Computed values

B2 CoHf (No. 221)
functional: DFT-PBEsol
remark: not the ground state
conventional cell volume (Z = 1): 29.91 Å³

orthorhombic HfTiSiGe (No. 47)
functional: DFT-PBE
volume of the conventional unit cell: 67.76 Å³
number of atoms in the cell: 4